Calculated properties

At the HSE06 hybrid DFT level, CaAc₂RhO₆ (#14) shows a sizes of the largest moments within atomic spheres (Rh) of 0.60 μB.

At the r2SCAN meta-GGA level, the (100) surface of beta-brass (CuZn) (Pm-3m) (ending in half a plane of Zn over Cu) shows a work function of 4.2 eV.

When V4O7 (P-1) is measured, the Debye temperature is 729 K. At the r2SCAN meta-GGA level, V4O7 (P-1) shows a longitudinal speed of sound of 8.36 km/s, a transverse speed of sound of 4.31 km/s and a Debye temperature of 663 K.

At the r2SCAN with spin–orbit coupling level, Li₄MgGe₂S₇ (#9) shows a valence spin splitting of 0.00 meV and a conduction spin splitting of 3 meV.

At the r2SCAN meta-GGA level, Ag₆In₂Sn (#2) shows a plasma frequency of 5.88 eV, a rms Fermi velocity of 10.0 ×10⁵ m/s, a resistivity times mean free path of 15.1 ×10⁻¹⁶ Ω m², a lowest plasma frequency of 5.44 eV, a highest plasma frequency of 6.49 eV and a resistivity times mean free path along best axis of 12.9 ×10⁻¹⁶ Ω m².

According to r2SCAN, from the optical spectrum, Li₁₆Cu₅Al₁₁ (#216) has a plasma energy of the free electrons of 4.62 eV.

At the optB88-vdW level, PtCoO₂ delafossite (+3% shear, axes [11̄00] and [112̄0]) shows a density of states within about 0.2 eV of the Fermi level of 0.220 states/eV per atom, a mean Fermi velocity of 5.125 10⁵ m/s, an energy relative to the unstrained cell of 2.763 meV/atom and a shear stress of 2.889 GPa.

According to r2SCAN meta-GGA, Ti₉B₄C₇ (#166) has a magnetic moment of 0.0 μB per atom.

According to r2SCAN+rVV10 with HSE06 band edges, tetragonal PbTiO₃ (100) on an InSe (0001) [P6₃/mmc] substrate has a valence offset (film less substrate) of -0.245 eV and a conduction offset (film less substrate) of 1.49 eV.

According to r2SCAN meta-GGA, Zr₄Ni₂S (#12) has a formation energy of -0.8 eV per atom.

At the r2SCAN meta-GGA level, the LaHo₂Si₄(1 1 2) surface (#71) shows a work function of 3.7 eV.

At the r2SCAN meta-GGA level, ThIrIn (#189) shows a volume of 23 Å³ per atom.

At the r2SCAN+rVV10 level, ZnSb₄(NH₃)₆S₇ (#2) shows a mean Bader charge (Zn) of 1.29 e, a mean Bader charge (Sb) of 1.20 e, a mean Bader charge (N) of -1.16 e, a mean Bader charge (H) of 0.40 e and a mean Bader charge (S) of -0.90 e.

According to r2SCAN+U and HSE06, KBaMnO₄ (#62) has a static dielectric constant of 13.

According to r2SCAN+U, LaCoRuO₆ (#149) (remark: has imaginary modes) has a most imaginary phonon frequency of -25 cm-1.

At the r2SCAN0 level, double perovskite Ba₂ErSbO₆ shows an electronic permittivity of 3.64, a lowest optical vibration at Γ of 72 cm⁻¹ and a highest vibration at Γ, with the longitudinal shift of 802 cm⁻¹.

At the r2SCAN meta-GGA level, SrAg₃Ga (#107) shows an absorption of a small sphere in water (400 to 700 nm) of 28 μm²/μm³ and an absorption of a small sphere in water (700 to 1350 nm) of 4.1 μm²/μm³.

At the r2SCAN meta-GGA level, Th₂Hg (#140) shows an elastic constant (C11) of 110 GPa, an elastic constant (C12) of 63.5 GPa, an elastic constant (C13) of 54.4 GPa, an elastic constant (C33) of 107 GPa, an elastic constant (C44) of 28.1 GPa and an elastic constant (C66) of 27.3 GPa.

According to r2SCAN+rVV10 shifted to the HSE06 gap, Na₂PbThSe₄ (#10) has a calculated onset above band gap of 0.97 eV, an onset of direct absorption at 10 per μm of 3.31 eV, a direct absorption at 589 nm of 0.00 per μm and an efficiency of an ideal solar cell 0.5 μm thick by direct absorption of 4.8 %.

According to r2SCAN+rVV10, La₂Ni₂Si (#71) has a bulk modulus of 79 GPa.

According to r2SCAN+rVV10, an upper bound, Cu₂Hg₂Cd₂In₂SnS₉ (#1) has a depth of the polar well of 31.8 meV per atom and a barrier to reversing the polarisation of 88.7 meV per atom.

At the r2SCAN meta-GGA level, Sc₂Mn₂CSi₂ (#139) shows a lattice constant a of 3.797 Å and a lattice constant c of 13.51 Å.

Measurements on AgI (F-43m) find a bulk modulus of 24.3 GPa (cubic ZnS type, mean cation polyhedral modulus, equals crystal's by symmetry). At the r2SCAN+rVV10 level, AgI (F-43m) shows a gap slope with pressure of -0.6 meV/GPa, a calculated gap slope with log volume of 0.02 eV, a calculated least direct gap slope with log volume of 0.02 eV and a hydrostatic bulk modulus of 32.2 GPa.

According to r2SCAN+rVV10, Y₅Mn₂Te₂ (#63) has a mean Bader basin volume (Mn) of 29.0 Å³.